DFT results

compound	space group	theory	result
Sc5RhPt2	Pbam, No. 55	DFT-r2SCAN	nearest neighbours (Sc–Rh) 2.52 Å; nearest neighbours (Sc–Pt) 2.62 Å
MnC6O6N2H6S2F6	P-1, No. 2	r2SCAN+U+rVV10	nearest neighbours (C–H) 1.09 Å; nearest neighbours (C–N) 1.15 Å; nearest neighbours (C–F) 1.33 Å; nearest neighbours (O–S) 1.44 Å; nearest neighbours (Mn–O) 2.17 Å
Sc3AuN	R-3c	DFT-r2SCAN	nearest neighbours (Sc–N) 2.22 Å; nearest neighbours (Sc–Au) 2.75 Å
Ca2B5O9Br	Pnn2	DFT-r2SCAN	nearest neighbours (B–O) 1.36 Å; nearest neighbours (Ca–O) 2.38 Å; nearest neighbours (Ca–Br) 2.90 Å
Sc6GeTe2	Pnma, No. 62	DFT-r2SCAN	nearest neighbours (Sc–Ge) 2.75 Å; nearest neighbours (Sc–Te) 2.87 Å
LiCd3	P63/mmc, No. 194	DFT-r2SCAN	nearest neighbours (Li–Cd) 2.98 Å
BaCu3InS4	Ama2, No. 40	DFT-r2SCAN	nearest neighbours (Cu–S) 2.27 Å; nearest neighbours (In–S) 2.44 Å; nearest neighbours (Ba–S) 3.22 Å
Sr3Pt3Cu	C2/m	DFT-r2SCAN	nearest neighbours (Pt–Cu) 2.47 Å; nearest neighbours (Pt–Pt) 2.56 Å; nearest neighbours (Sr–Pt) 3.09 Å; nearest neighbours (Sr–Cu) 3.17 Å
Mg2CoTa2O8	C2/c, No. 15	r2SCAN+U	nearest neighbours (Ta–O) 1.83 Å; nearest neighbours (Mg–O) 1.98 Å; nearest neighbours (Co–O) 2.07 Å
AmBrCl	Pnma, No. 62	r2SCAN+rVV10	nearest neighbours (Am–Cl) 2.92 Å; nearest neighbours (Am–Br) 3.22 Å
Ti3Co2Ni	P-3m1, No. 164	DFT-r2SCAN	nearest neighbours (Ti–Co) 2.58 Å; nearest neighbours (Ti–Ni) 2.58 Å
LuBiTe3	R3m, No. 160	r2SCAN+rVV10	nearest neighbours (Lu–Te) 2.95 Å; nearest neighbours (Bi–Te) 3.02 Å
Bi2ZnPtO6	P21/c, No. 14	DFT-r2SCAN	nearest neighbours (Pt–O) 2.02 Å; nearest neighbours (Zn–O) 2.08 Å; nearest neighbours (Bi–O) 2.32 Å
C21H21ClSn	R3, No. 146	r2SCAN+rVV10	nearest neighbours (C–H) 1.08 Å; nearest neighbours (C–C) 1.39 Å; nearest neighbours (Sn–C) 2.16 Å; nearest neighbours (Sn–Cl) 2.43 Å
NaCaCrCl6	P-31c	r2SCAN+U+rVV10	nearest neighbours (Cr–Cl) 2.37 Å; nearest neighbours (Ca–Cl) 2.71 Å; nearest neighbours (Na–Cl) 2.80 Å
YRu2IrC	P4/mmm, No. 123	DFT-r2SCAN	nearest neighbours (Ir–C) 2.05 Å; nearest neighbours (Ru–C) 2.09 Å; nearest neighbours (Y–Ru) 2.92 Å
Mn3FeB4	Pm, No. 6	DFT-r2SCAN	nearest neighbours (B–B) 1.79 Å; nearest neighbours (Mn–B) 2.15 Å; nearest neighbours (Fe–B) 2.16 Å
BaPb5Te6	C2/m, No. 12	r2SCAN+rVV10	nearest neighbours (Pb–Te) 3.19 Å; nearest neighbours (Ba–Te) 3.39 Å
BaCuO2(O2)	P-1, No. 2	DFT-r2SCAN	nearest neighbours (O–O) 1.30 Å; nearest neighbours (Cu–O) 1.77 Å; nearest neighbours (Ba–O) 2.58 Å
HfRhAl	Pnma	DFT-r2SCAN	nearest neighbours (Rh–Al) 2.48 Å; nearest neighbours (Hf–Rh) 2.80 Å
(N2)(AsF5)	P1	r2SCAN+rVV10	nearest neighbours (N–N) 1.09 Å; nearest neighbours (As–F) 1.68 Å
Ba2SbO4	I4/mmm, No. 139	DFT-r2SCAN	nearest neighbours (Sb–O) 2.12 Å; nearest neighbours (Ba–O) 2.60 Å
Ti6NbIn5	Cmmm, No. 65	DFT-r2SCAN	nearest neighbours (Ti–Nb) 2.86 Å; nearest neighbours (Ti–In) 2.88 Å; nearest neighbours (In–In) 3.01 Å
La6PtZn5	Cmmm, No. 65	DFT-r2SCAN	nearest neighbours (La–Pt) 3.15 Å; nearest neighbours (La–Zn) 3.15 Å